Simulation summary

compound, space group, case, theory, remark, result, observed
PtSnO4(CO2), Pmn21, no spin, r2SCAN+rVV10, -, calculated density 6.50 g/cm³, -
RuCo2Al3, "P4/mmm, no. 123", -, DFT (PBEsol), -, calculated density 6.938 g/cm³; ⟨dNN⟩ 2.484 Å; lattice parameter a 2.883 Å; c 8.633 Å; Co-site bond length averaged over the 14 nearest neighbours 2.645 Å, -
Mn2Au2Te, "Cmcm, no. 63", -, r2SCAN+rVV10, -, calculated density 9.89 g/cm³; energy above the convex hull of competing phases 106 meV atom⁻¹; atomization energy per atom 3.71 eV/atom; N(EF) 0.19 per eV per atom, -
CsGeSbCl6, "P312, no. 149", -, r2SCAN meta-GGA, -, calculated density 2.763 g/cm³; ⟨dNN⟩ 2.765 Å; lattice parameter a 6.919 Å; c 7.828 Å; Cl-site bond length averaged over the 2 nearest neighbours 2.677 Å, -
Cu11Au7Si2, C2/m, -, r2SCAN meta-GGA, -, calculated density 12.91 g/cm³; energy above the convex hull of competing phases 36 meV atom⁻¹; atomization energy per atom 3.83 eV/atom; N(EF) 0.29 per eV per atom, -
a-Ga18.2Hf18.2O63.6, -, -, r2SCAN+rVV10, a learned potential made the glass, mass density (ρ) 7.46 g/cm³, -
ordered AlSb0.125As0.875, "F-43m, no. 216", -, HSE06 hybrid DFT, -, calculated density 3.78 g/cm³; energy above the convex hull of competing phases 19 meV atom⁻¹, -
GaRuO4, Cmmm, -, r2SCAN meta-GGA, -, calculated density 6.24 g/cm³; energy above the convex hull of competing phases 22 meV atom⁻¹; atomization energy per atom 4.87 eV/atom, -
MgTiB4, P6/mmm, -, r2SCAN meta-GGA, -, calculated density 3.54 g/cm³; energy above the convex hull of competing phases 5 meV atom⁻¹; atomization energy per atom 5.84 eV/atom; N(EF) 0.15 per eV per atom, -
Sc2Mo3GeB2, "I4cm, no. 108", -, r2SCAN meta-GGA, -, calculated density 6.91 g/cm³; atomization energy per atom 5.67 eV/atom; N(EF) 0.128 per eV per atom, -
"cobalt-chromium-zirconium amorphous alloy (61 at.% Co, 26 at.% Cr and 13 at.% Zr)", -, -, r2SCAN meta-GGA, a learned potential made the glass, mass density (ρ) 7.852 g/cm³; formation energy 0.164 eV/atom, -
HfRuIrIn, "P63mc, no. 186", -, r2SCAN meta-GGA, -, calculated density 13.48 g/cm³; energy above the convex hull of competing phases 336 meV atom⁻¹; atomization energy per atom 5.91 eV/atom; N(EF) 0.89 per eV per atom, -
Co3Pd5O8, "R-3m, no. 166", -, r2SCAN meta-GGA, -, calculated density 8.05 g/cm³; energy above the convex hull of competing phases 77 meV atom⁻¹; atomization energy per atom 4.44 eV/atom; N(EF) 0.47 per eV per atom, -
Sr6PtSb2, P-62m, -, r2SCAN+rVV10, -, calculated density 5.12 g/cm³, -
ordered Ba0.75Sr0.25, "P2/m, no. 10", -, r2SCAN meta-GGA, -, calculated density 3.26 g/cm³, -
Cs6SeCl4, "R-3c, no. 167", -, r2SCAN+rVV10, -, calculated density 3.67 g/cm³; atomization energy per atom 3.08 eV/atom, -
Cu2CdSiSeS3, "Cm, no. 8", -, r2SCAN meta-GGA, -, calculated density 4.63 g/cm³; energy above the convex hull of competing phases 14 meV atom⁻¹; atomization energy per atom 3.71 eV/atom, -
Ga5As5H5IBr4, "Cm, no. 8", -, r2SCAN+rVV10, -, calculated density 4.26 g/cm³; energy above the convex hull of competing phases 28 meV atom⁻¹; atomization energy per atom 2.88 eV/atom, -
KTaO3, "Pm-3m, no. 221", biaxially strained by -0.5% in the (110) plane, HSE06 hybrid DFT, -, calculated density 7.065 g/cm³; ⟨dNN⟩ 2.152 Å; min. Ta–1NN distance 1.984 Å; maximum first-shell Ta–neighbour separation r_max 1.992 Å; (110) out-of-plane strain 0.327 %, "unstrained KTaO3 (cubic perovskite, Pm-3m): density 7.012 g/cm³"
RbAuPo, Cmcm, -, r2SCAN+rVV10, -, calculated density 7.00 g/cm³; energy above the convex hull of competing phases 63 meV atom⁻¹; atomization energy per atom 2.91 eV/atom, -
amorphous As39Se61, -, -, r2SCAN+rVV10, a learned potential made the glass, mass density (ρ) 4.407 g/cm³; Young's modulus E 15.009 GPa; average coordination number 2.397; bond length (mean) 2.425 Å; formation energy -0.029 eV/atom, -
Na2Cd3Se2S4, C2, -, r2SCAN+rVV10, -, calculated density 4.19 g/cm³; atomization energy per atom 2.90 eV/atom, -
HfV4Mn5, "P4/mmm, no. 123", -, r2SCAN meta-GGA, -, calculated density 7.65 g/cm³, -
"iron-niobium-boron amorphous alloy (76 at.% Fe, 7 at.% Nb and 17 at.% B)", -, -, r2SCAN meta-GGA, a learned potential made the glass, mass density (ρ) 7.522 g/cm³; average coordination number 12.3; bond length (mean) 2.527 Å; formation energy 0.0419 eV/atom, -
amorphous Si44Al33La23 oxide, -, -, a learned potential, -, mass density (ρ) 3.476 g/cm³; number density of atoms 70.537 atoms/nm³; mean cation co-ordination number 4.772, -
AgCo2InTe6, "P1, no. 1", -, r2SCAN+rVV10, -, calculated density 6.89 g/cm³; energy above the convex hull of competing phases 69 meV atom⁻¹; atomization energy per atom 3.26 eV/atom; N(EF) 0.18 per eV per atom, -
CsMgBiBr6, "P-31c, no. 163", -, HSE06 hybrid DFT, -, calculated density 3.802 g/cm³; ⟨dNN⟩ 2.820 Å; lattice parameter a 7.223 Å; c 16.35 Å; Mg-site bond length averaged over the 6 nearest neighbours 2.691 Å, -
Y8C5, "C2/m, no. 12", -, r2SCAN meta-GGA, -, calculated density 4.71 g/cm³; atomization energy per atom 5.84 eV/atom, -
PdAg2Au2, "P-1, no. 2", -, r2SCAN meta-GGA, -, calculated density 14.09 g/cm³; energy above the convex hull of competing phases 17 meV atom⁻¹; atomization energy per atom 3.43 eV/atom; N(EF) 0.27 per eV per atom, -
MnScN2, P-4b2, -, r2SCAN meta-GGA, -, calculated density 5.07 g/cm³; atomization energy per atom 5.58 eV/atom; N(EF) 0.058 per eV per atom, -
Y2NS, "R3m, no. 160", -, r2SCAN meta-GGA, -, calculated density 5.183 g/cm³; ⟨dNN⟩ 2.534 Å; lattice parameter a 3.594 Å; c 19.24 Å; Y-site bond length averaged over the 3 nearest neighbours 2.458 Å, -
BaTiSe3, "Cmc21, no. 36", -, r2SCAN meta-GGA, -, calculated density 5.31 g/cm³; atomization energy per atom 4.62 eV/atom; N(EF) 0.044 per eV per atom, -